Calculated properties

- gamma′-AlCo3: HLE17 magnetic moment per formula unit 4.26 μB
- Sr11O9 (R-3m): r2SCAN+rVV10 total magnetic moment per formula unit 0.00 μ_B
- Cs3LaCl6 (Fm-3m): r2SCAN net magnetic moment 0.00 μB per formula unit
- W2CoPt (Pmmm): WC net moment 0.40 μB/formula unit
- Fe2Pd6Al (Fmmm): r2SCAN total magnetic moment per formula unit 7.91 μ_B
- CoPtCu (I4mm): PBEsol (remark: another spin order may be lower) magnetic moment 2.20 μB/formula unit
- PbSnS2 (Pmn21): optB86b-vdW magnetic moment 0.00 μB/formula unit
- Ta3Co7RuAl (P3m1): LDA (remark: another spin order may be lower) net moment per formula unit 1.80 μB
- KMnH3 (Pm-3m): PBEsol total magnetic moment per formula unit 0.00 μB
- Mg4Ni6Ge2AsO16 (C2/m): r2SCAN (remark: the magnetic order is undecided) total spin moment per formula unit 0.00 μB
- K2LiAgTeSe (P4/nmm): r2SCAN net moment per formula unit 0.00 μB
- Y3FeC3 (Cmcm): r2SCAN magnetic moment 0.00 μB per formula unit
- Cu3Ga3Al4 (Im-3m): r2SCAN magnetic moment 0.00 μB per formula unit
- MgZn2Te3 (Cc): HSEsol magnetic moment 0.00 μB/formula unit
- Cu2Mo2O5 (Pmma): r2SCAN magnetic moment 0.00 μB/formula unit
- NaCo2O4 (Pmma): r2SCAN+U net magnetic moment 0.00 μB per formula unit
- CdZnSn2Sb4 (I-4): vdW-DF-cx total spin moment 0.00 μB per formula unit
- Mg2GdNi9 (R-3m): TASK (remark: doubtful: the run may have ended in a false, metastable or unconverged electronic or spin state) total magnetic moment 10.36 μB/formula unit
- BaIrN (P6_3/mmc): r2SCAN+rVV10 net magnetic moment 0.00 μB per formula unit
- Nd3MoCr2B12 (C2/m): r2SCAN (remark: 4f moments left out) total magnetic moment 0.00 μB per formula unit
- Li3InMn4Sn4 (I4mm): PBEsol (remark: another spin order may be lower) magnetic moment per formula unit 9.35 μB
- Co3PtNi2 (C2/m): r2SCAN total spin moment 7.46 μB per formula unit
- NbMnCoPt (Pmmm): PBEsol net magnetic moment 1.62 μB/formula unit
- K2Ti(OH)6 (R-3): r2SCAN+rVV10 magnetic moment 0.00 μB per formula unit